Calculated properties

Stillinger-Weber (force field) gives CdSe3Zn2 (P31m) a conventional cell volume of 291.5 Å³ and a number of atoms in the cell of 12.
r2SCAN predicts that AuZnZr2 (P4/mmm) has a conventional cell volume of 75.98 Å³ and a number of formula units Z of 1.
r²SCAN+D4 gives alpha-Mn3O4 a conventional cell volume (28 atoms) of 310.5 Å³.
r2SCAN predicts that CuNi (Pmma) has a conventional cell volume (Z = 2) of 43.56 Å³ and a volume per atom of 10.89 Å³.